First-principles data

When Ca3(SeO3)2I2 (C2/c) is calculated with r2SCAN meta-GGA, the selenium electric field gradient (V$_{zz}$) is -35.9 ×10²¹ V/m², the EFG asymmetry parameter η at the Se site is 0.17, the iodine electric field gradient (V$_{zz}$) is 11.0 ×10²¹ V/m², the EFG asymmetry parameter η at the I site is 0.81, the magnitude of C$_{Q}$(I) is 183 MHz and the frequency of the uppermost I NQR line is 49.8 MHz. When Pr3NiGa10 (Pmmm) is calculated with r2SCAN meta-GGA, the nickel electric field gradient (V$_{zz}$) is -2.16 ×10²¹ V/m², the EFG asymmetry parameter η at the Ni site is 0.33, the magnitude of C$_{Q}$(Ni) is 8.46 MHz and the frequency of the uppermost Ni NQR line is 4.31 MHz. When Zn$_{3}$Co$_{2}$Fe$_{12}$O$_{24}$ (Imm2, #44) is calculated with r2SCAN+U, the cobalt electric field gradient (V$_{zz}$) is -16.1 ×10²¹ V/m², the EFG asymmetry parameter η at the Co site is 0.00, the magnitude of C$_{Q}$(Co) is 163 MHz and the frequency of the uppermost Co NQR line is 35.0 MHz. We ran r2SCAN meta-GGA on ordered BaGa$_{2.5}$Al$_{1.5}$ (P$\bar{4}$m2, #115) and found that its barium electric field gradient (V$_{zz}$) is 3.38 ×10²¹ V/m², its EFG asymmetry parameter η at the Ba site is 0.24, its magnitude of C$_{Q}$(Ba) is 19.3 MHz and its frequency of the uppermost Ba NQR line is 9.74 MHz. We ran r2SCAN+rVV10 on Ra$_{2}$CuO$_{2}$Br (R$\bar{3}$m, #166) and found that its oxygen electric field gradient (V$_{zz}$) is 5.88 ×10²¹ V/m², its EFG asymmetry parameter η at the O site is 0.00, its magnitude of C$_{Q}$(O) is 3.64 MHz, its frequency of the uppermost O NQR line is 1.09 MHz, its bromine electric field gradient (V$_{zz}$) is 1.53 ×10²¹ V/m² and its EFG asymmetry parameter η at the Br site is 0.00. When ordered CaPt$_{2}$In$_{0.5}$Al$_{1.5}$ (P$\bar{4}$m2, #115) is calculated with r2SCAN meta-GGA, the calcium electric field gradient (V$_{zz}$) is 1.21 ×10²¹ V/m², the EFG asymmetry parameter η at the Ca site is 0.15, the magnitude of C$_{Q}$(Ca) is 1.19 MHz, the frequency of the uppermost Ca NQR line is 0.255 MHz, the indium electric field gradient (V$_{zz}$) is 0.39 ×10²¹ V/m² and the EFG asymmetry parameter η at the In site is 0.00. When BaCu$_{2}$Al$_{3}$ (P6/mmm, #191) is calculated with r2SCAN meta-GGA, the barium electric field gradient (V$_{zz}$) is 7.70 ×10²¹ V/m², the EFG asymmetry parameter η at the Ba site is 0.00, the magnitude of C$_{Q}$(Ba) is 44.0 MHz, the frequency of the uppermost Ba NQR line is 22.0 MHz, the copper electric field gradient (V$_{zz}$) is -1.34 ×10²¹ V/m² and the EFG asymmetry parameter η at the Cu site is 0.00. We ran r2SCAN meta-GGA on CaGeIrO$_{5}$ (C2/c, #15) and found that its calcium electric field gradient (V$_{zz}$) is 5.39 ×10²¹ V/m², its EFG asymmetry parameter η at the Ca site is 0.18, its magnitude of C$_{Q}$(Ca) is 5.32 MHz, its frequency of the uppermost Ca NQR line is 1.14 MHz, its germanium electric field gradient (V$_{zz}$) is 2.72 ×10²¹ V/m² and its EFG asymmetry parameter η at the Ge site is 0.15.